First-principles data

DFT-r2SCAN predicts that Au8Zn2Si (Immm) has an absorption cross section per unit volume of a small sphere in water from 400 to 700 nm of 22 μm²/μm³ and an absorption cross section per unit volume of a small sphere in water from 700 to 1350 nm of 2.8 μm²/μm³. DFT-r2SCAN predicts that the Fe-Pd compound Fe3Pd2 (#123) has an absorption cross section per unit volume of a small sphere in water from 400 to 700 nm of 15 μm²/μm³ and an absorption cross section per unit volume of a small sphere in water from 700 to 1350 nm of 4.7 μm²/μm³. DFT-r2SCAN gives SrCaCuGe2Si (#69) an absorption cross section per unit volume of a small sphere in water from 400 to 700 nm of 10 μm²/μm³ and an absorption cross section per unit volume of a small sphere in water from 700 to 1350 nm of 6.0 μm²/μm³. DFT-r2SCAN gives the Sc-Zn-Al compound Sc2Zn2Al (#71) an absorption cross section per unit volume of a small sphere in water from 400 to 700 nm of 25 μm²/μm³ and an absorption cross section per unit volume of a small sphere in water from 700 to 1350 nm of 5.8 μm²/μm³. DFT-r2SCAN predicts that Mg3Au4Ge (magnesium gold germanide) (#166) has an absorption cross section per unit volume of a small sphere in water from 400 to 700 nm of 8.9 μm²/μm³ and an absorption cross section per unit volume of a small sphere in water from 700 to 1350 nm of 2.9 μm²/μm³. DFT-r2SCAN gives Sc2Ni6Ga (C2/m) an absorption cross section per unit volume of a small sphere in water from 400 to 700 nm of 16 μm²/μm³ and an absorption cross section per unit volume of a small sphere in water from 700 to 1350 nm of 4.2 μm²/μm³. DFT-r2SCAN predicts that the Sc-Ti-Ru compound ScTi2Ru3 (#123) has an absorption cross section per unit volume of a small sphere in water from 400 to 700 nm of 7.4 μm²/μm³ and an absorption cross section per unit volume of a small sphere in water from 700 to 1350 nm of 4.7 μm²/μm³. DFT-r2SCAN gives Y2Ag3MgSe6 (C2/m) an absorption cross section per unit volume of a small sphere in water from 400 to 700 nm of 3.0 μm²/μm³ and an absorption cross section per unit volume of a small sphere in water from 700 to 1350 nm of 9.3 μm²/μm³. DFT-r2SCAN gives Mg3Pt12In (P4/mmm) an absorption cross section per unit volume of a small sphere in water from 400 to 700 nm of 13 μm²/μm³ and an absorption cross section per unit volume of a small sphere in water from 700 to 1350 nm of 4.3 μm²/μm³. DFT-r2SCAN predicts that YMn2Al2C (yttrium manganese aluminum carbide) (#123) has an absorption cross section per unit volume of a small sphere in water from 400 to 700 nm of 16 μm²/μm³ and an absorption cross section per unit volume of a small sphere in water from 700 to 1350 nm of 5.5 μm²/μm³. DFT-r2SCAN predicts that the Ag-Au-Bi compound AgAu2Bi (#123) has an absorption cross section per unit volume of a small sphere in water from 400 to 700 nm of 16 μm²/μm³ and an absorption cross section per unit volume of a small sphere in water from 700 to 1350 nm of 3.9 μm²/μm³. DFT-r2SCAN gives VNiRuGe (vanadium nickel ruthenium germanide) (#119) an absorption cross section per unit volume of a small sphere in water from 400 to 700 nm of 8.3 μm²/μm³ and an absorption cross section per unit volume of a small sphere in water from 700 to 1350 nm of 3.4 μm²/μm³. DFT-r2SCAN predicts that the Sc-Hf-Pd-Au compound ScHfPdAu (#216) has an absorption cross section per unit volume of a small sphere in water from 400 to 700 nm of 29 μm²/μm³ and an absorption cross section per unit volume of a small sphere in water from 700 to 1350 nm of 7.2 μm²/μm³. DFT-r2SCAN predicts that the Pd-Pt-Cu-Al compound PdPtCuAl (#216) has an absorption cross section per unit volume of a small sphere in water from 400 to 700 nm of 26 μm²/μm³ and an absorption cross section per unit volume of a small sphere in water from 700 to 1350 nm of 5.4 μm²/μm³. DFT-r2SCAN predicts that Ba2MgAl3Ge4 (barium magnesium aluminum germanide) (#115) has an absorption cross section per unit volume of a small sphere in water from 400 to 700 nm of 11 μm²/μm³ and an absorption cross section per unit volume of a small sphere in water from 700 to 1350 nm of 6.7 μm²/μm³. DFT-r2SCAN gives Ba2CuZn3Sn4 (P-4m2) an absorption cross section per unit volume of a small sphere in water from 400 to 700 nm of 14 μm²/μm³ and an absorption cross section per unit volume of a small sphere in water from 700 to 1350 nm of 7.3 μm²/μm³.